| formula | space group | case | method | average nearest-neighbor distance [Å] | shortest Te nearest-neighbour distance [Å] | largest Te–ligand distance in the first coordination shell [Å] |
|---|---|---|---|---|---|---|
| Zn₅S₂SeTe₂ | R3m | [11̄00] axis strained by +1.5%, remaining dimensions unchanged | HSE06 | 2.462 | 2.591 | 2.667 |